Cu2GaAlSe2S2 (C2), N on S's site, in the growth that favours it most; r2SCAN with HSE06 band edges (remark: further charges may be stable); formation energy at the VBM for charge state 0: 2.38 eV; formation energy at the VBM for charge state -1: 2.85 eV
Fe3Si (Fm-3m); r²SCAN; theoretical density: 7.34 g/cm^3; energy above the convex hull of competing phases: 15 meV/atom; cohesion energy: 4.87 eV atom⁻¹; DOS at EF: 0.69 per eV per atom; vs experimental value: density 7.25 g/cm³ (D0_3, from lattice parameters)
cesium potassium niobium fluoride (CsKNbF6) (P-31c); r2SCAN shifted to the HSE06 gap; calculated E_onset − Eg: 5.53 eV; direct absorption onset at α = 10 μm⁻¹: 8.25 eV; direct-transition absorption coefficient α(589 nm): 0.00 per μm; limiting efficiency of a 0.5-micrometre-thick solar cell based on the direct absorption spectrum: 0.4 %
cesium copper phosphide (Cs5CuP2) (P63/mmc); HSE; calculated direct band gap: 1.19 eV; calculated E_gap with SO coupling: 0.76 eV
ordered AlSb0.5P0.5 (I-42d), (211) slab; r²SCAN; surface energy: 0.88 J/m2
ordered HgSe0.25S0.75 (Pmn21), Se vacancy defect; HSE (remark: further charges may be stable); double donor level (2+/+) above Ev: 0.31 eV; double donor level (2+/+) below Ec: 0.00 eV; donor level (+/0) above Ev: 0.31 eV; donor level (+/0) below Ec: 0.00 eV
lanthanum nickel tin antimonide (LaNi2SnSb) (P4/nmm); r²SCAN; interband ε2 at 0.5 eV: 43; interband ε2 at 0.75 eV: 26; interband ε2 at 1 eV: 18; interband ε2 at 1.25 eV: 14; interband ε2 at 1.5 eV: 13; interband ε2 at 2 eV: 14
Mn3(SeO3)4 (P-1); r2SCAN+U+rVV10; shear elastic modulus: 16 GPa; Young's modulus E: 41 GPa
InP/In0.75Ga0.25As heterostructure, strained to InP (110); HSE06 + SOC; conduction band lineup (In0.75Ga0.25As measured from InP): -0.375 eV; valence band lineup (InP measured from In0.75Ga0.25As): -0.536 eV; calculated Eg(InP): 1.384 eV; calculated Eg(In0.75Ga0.25As): 0.473 eV
mozartite CaMnSiO4(OH); r2SCAN+U; Curie transition temperature: 48 K; mean-field ordering temperature: 133 K; Curie–Weiss θ: 133 K; magnon bandwidth: 35 meV; spin wave stiffness D: 20 meV Å²; micromagnetic exchange stiffness: 0.35 pJ/m
intermetallic MoPt3 (P4/mmm), neutral Pt vacancy defect (next to 12 Pt), 36-atom host supercell, Mo-rich regime; GGA-PBEsol; E_f: 1.16 eV
Rb3SeF7 (P4/mbm); r²SCAN; avg. Bader charge (Rb): 0.92 e; avg. Bader charge (Se): 2.32 e; avg. Bader charge (F): -0.72 e
Sc3In/Si(111); r²SCAN; interfacial energy: -0.59 J/m2
sodium silver fluoride (Na3AgF7) (Cm); HSE; highest Ag on-site moment magnitude within atom-centered spheres: 0.39 μ_B; highest F on-site moment magnitude within atom-centered spheres: 0.23 μ_B
gallium molybdenum oxide (GaMoO4) (C2/m); r²SCAN; theoretical density: 6.12 g/cm^3; energy above the convex hull of competing phases: 11 meV/atom; cohesion energy: 5.40 eV atom⁻¹
magnesium vanadium tungsten oxide (Mg2VWO6) (P21/c); r2SCAN+U; E above hull: 94 meV/atom; theoretical density: 6.15 g/cm^3
monoclinic BiVO4(010) on a tetragonal WO3(001) substrate; r2SCAN+rVV10; ideal work of separation (W_sep): 0.70 J/m2; d_min (film–substrate): 2.17 angstrom
barium copper arsenide (BaCu4As2) (Cmmm), at p = 5 GPa; r²SCAN; unit-cell edge length a: 4.020 angstrom; b lattice parameter: 14.90 angstrom; lattice constant c: 4.051 angstrom; theoretical density: 7.408 g/cm^3; nearest-neighbor distance averaged over all atoms: 2.509 angstrom; shortest Cu nearest-neighbour distance: 2.367 angstrom
intermetallic MgGa3Al2 (Cmmm); r²SCAN; perceptual lightness L*: 95; redness (a*): 1; yellowness (b*): -2; colour coordinate C* (CIELAB): 2
Na2CdZnF6 (Fm-3m); r²SCAN; average volume per atom: 14.5 A^3/atom
NaInSiF6 (P312); GGA-PBEsol; lowest optical-branch frequency at the BZ center (negative for an imaginary mode): 37.95 cm^-1; mean clamped-ion dielectric constant: 2.255; orientationally averaged refractive index in the long-wavelength limit: 1.502; double refraction (ne − no): 0.015
radium gadolinium silver sulfide (RaGdAgS3) (C2/m); r2SCAN+rVV10; splitting between the top valence band and the next same-spin band: 0.39 eV
barium iridium hydride (Ba3Ir2H12) (P-3m1), conduction-band electrons; r2SCAN + SOC; maximum S²σ/τ at 300 K: 21 ×10¹⁰ W/(m K² s); maximum S²σ/τ at 600 K: 36 ×10¹⁰ W/(m K² s); maximum S²σ/τ at 900 K: 41 ×10¹⁰ W/(m K² s)
HfZr2RuN4 (P-6m2); GGA-PBEsol; lowest optical-branch frequency at the BZ center (negative for an imaginary mode): -292.4 cm^-1
europium copper oxide (EuCuO2) (R-3m), (10-11) slab, half a layer of Eu termination above O; r²SCAN; m_loc of the uppermost Eu sites: 6.17 μ_B
Cu2MgSiTe3S (Cm); r2SCAN and r2SCAN+rVV10; largest linear electro-optic coefficient: 5.16 pm/V; maximum electro-optic figure of merit n³r: 133 pm/V; max. EO figure of merit n³r/εr (εr parallel to the field): 12.4 pm/V
yttrium scandium arsenide (Y2ScAs3) (P-3m1); r²SCAN; average volume per atom: 23.3 A^3/atom
BaSeS2 (P-421m), conduction-band electrons; HSE06 + SOC; maximum S²σ/τ at 300 K: 7.6 ×10¹⁰ W/(m K² s); maximum S²σ/τ at 600 K: 23 ×10¹⁰ W/(m K² s); maximum S²σ/τ at 900 K: 40 ×10¹⁰ W/(m K² s)
K0.5Na0.5NbO3/Sr0.5Pb0.5SnO3 heterostructure, strained to K0.5Na0.5NbO3 (001); a dielectric-dependent hybrid + SOC; valence band lineup (K0.5Na0.5NbO3 measured from Sr0.5Pb0.5SnO3): -0.542 eV; calculated Eg(K0.5Na0.5NbO3): 3.067 eV; calculated Eg(Sr0.5Pb0.5SnO3): 3.401 eV
Li2AgCrF8 (Cmmm); r2SCAN+U; main component Vzz of the EFG tensor at Cr: -9.46 ×10²¹ V/m²; η of the EFG at Cr: 0.54; Cr quadrupolar coupling magnitude: 34.3 MHz; highest-frequency Cr NQR line: 18.0 MHz
barium phosphide (BaP2) (Pc); r2SCAN+rVV10; energy separation ΔE to the next valence band: 0.04 eV
barium palladium oxide (BaPdO3) (Pm-3m); r²SCAN; average volume per atom: 13.4 A^3/atom